We ran PBEsol on Fe2GaC (P-6m2) and found that its bulk modulus is 206 GPa.